Calculated properties

crystal  symmetry  method  closest Rh–As contact distance [Å]  closest Rh–Zn contact distance [Å]
As1 Rh4 Zn3  P4/mmm  r2SCAN meta-GGA  2.56  2.56